Calculated properties

compound; symmetry; functional; result
hexagonal LiNaO2; P63/mmc; r²SCAN-L; "volume of the unit cell 79.74 Å³; number of formula units Z 2"
tetragonal AsGa2N; P-4m2; DFT (r2SCAN); "volume of the unit cell 66.56 Å³; number of atoms in the cell 4"
triclinic Be4CdSe6Zn; P1; hybrid DFT (HSE06); "volume of the unit cell 235.6 Å³; number of formula units Z 1"
monoclinic AgCu5Ni2; C2/m; DFT-PBEsol; volume of the unit cell (Z = 2) 188.1 Å³
TiTaCo6; P4/mmm; PET-OMat-S (machine-learned potential); "volume of the unit cell 93.77 Å³; number of atoms in the cell 8; volume per atom 11.72 Å³"
orthorhombic GaNi3Sb; Pnma; hybrid DFT (HSE06); "volume of the unit cell 277.2 Å³; number of atoms in the cell 20"
orthorhombic BeBrCl; Ima2; r²SCAN+D3(BJ); volume of the unit cell (Z = 4) 290.8 Å³
tetragonal AgCl6Cs2Sc; P4/mmm; PET-MAD-S 1.6 (machine-learned potential); "volume of the unit cell 296.5 Å³; number of atoms in the cell 10"
hexagonal zinc cyanamide; P63/mmc; DFT (r2SCAN); volume of the unit cell (Z = 2) 85.04 Å³
cubic yttrium hexaboride; Pm-3m; optB86b-vdW; volume of the unit cell (Z = 1) 68.60 Å³
monoclinic Hf3O8Ti; P2; DFT (r2SCAN); "volume of the unit cell 140.5 Å³; number of formula units Z 1"
trigonal AsGa4P3; P3m1; PET-MAD-S 1.6 (machine-learned potential); "volume of the unit cell 166.8 Å³; number of formula units Z 1"
rhombohedral DySe2Tl; R-3m; DFT (r2SCAN); "volume of the unit cell (hexagonal axes) 348.2 Å³; number of formula units Z 3"
Ti3Nb2N5; Immm; DFT-PBEsol; "volume of the unit cell (Z = 2) 195.8 Å³; volume per atom 9.790 Å³"
trigonal Al3As3GaSb; P3m1; GFN1-xTB (tight binding); "volume of the unit cell 185.2 Å³; number of atoms in the cell 8; volume per atom 23.15 Å³"
orthorhombic Pd2Pt; Fmmm; DFT-PBE; "volume of the unit cell 184.4 Å³; number of formula units Z 4"